Simulation summary

r2SCAN meta-GGA gives ErTiSi (P4/nmm, tetragonal) a 450 nm reflectance of 53 %, a 550 nm reflectance of 47 %, a 633 nm reflectance of 47 % and a 650 nm reflectance of 46 %.
r2SCAN+rVV10 gives YRhBi2 (I4/mmm) a 450 nm reflectance of 51 %, a 550 nm reflectance of 52 %, a 633 nm reflectance of 56 % and a 650 nm reflectance of 58 %.
r2SCAN meta-GGA predicts that Ni$_2$CuSn (Pmmn, orthorhombic) has a 450 nm reflectance of 43 %, a 550 nm reflectance of 49 %, a 633 nm reflectance of 52 % and a 650 nm reflectance of 53 %.
r2SCAN meta-GGA predicts that Hf$_3$MoAl$_8$ (R3m, rhombohedral) has a 450 nm reflectance of 54 %, a 550 nm reflectance of 54 %, a 633 nm reflectance of 56 % and a 650 nm reflectance of 55 %.
r2SCAN meta-GGA predicts that Zr$_3$Ti$_2$Ge$_3$ (P6$_3$/mcm, hexagonal) has a 450 nm reflectance of 47 %, a 550 nm reflectance of 53 %, a 633 nm reflectance of 53 % and a 650 nm reflectance of 52 %.
r2SCAN meta-GGA gives Nb2Pd8Ge (Immm) a 450 nm reflectance of 59 %, a 550 nm reflectance of 58 %, a 633 nm reflectance of 59 % and a 650 nm reflectance of 58 %.
r2SCAN meta-GGA predicts that Ca$_2$Ni$_3$Zn (P6$_3$/mmc, hexagonal) has a 450 nm reflectance of 54 %, a 550 nm reflectance of 53 %, a 633 nm reflectance of 61 % and a 650 nm reflectance of 61 %.
r2SCAN meta-GGA gives Ba$_2$Cu$_6$As$_5$ (I4/mmm, tetragonal) a 450 nm reflectance of 25 %, a 550 nm reflectance of 28 %, a 633 nm reflectance of 40 % and a 650 nm reflectance of 42 %.